Computed values

| Formula | Space group | Method | Permittivity at 633 nm (ε1) | Permittivity at 633 nm (ε2) |
|---|---|---|---|---|
| Li4CdAl3 | #115 | DFT (r2SCAN) | 16 | 21 |
| Ti6BN3 | #11 | DFT (r2SCAN) | 2.5 | 18 |
| Ti2AlC MAX phase | P63/mmc | DFT (r2SCAN) | 5.6 | 15 |
| TiRhZn | #164 | DFT (r2SCAN) | -1.9 | 21 |
| LaNiPdSn2 | #129 | DFT (r2SCAN) | -2.8 | 14 |
| SrAg2Ga3 | #63 | DFT (r2SCAN) | -2.4 | 30 |
| SrMgCu2Ge2 | P-3m1 | DFT (r2SCAN) | 0.91 | 6.5 |
| WFeB2 | #38 | DFT (r2SCAN) | 0.63 | 25 |
| Zr4AgIn5 | #123 | DFT (r2SCAN) | 4.0 | 20 |
| Ag5Te6 | C2/m | r²SCAN+rVV10 | -12 | 4.1 |
| V4Ni5Rh4 | I4/m | DFT (r2SCAN) | 1.3 | 48 |
| stannite-type Cu2ZnGeTe4 | - | r²SCAN+rVV10 | 9.3 | 4.1 |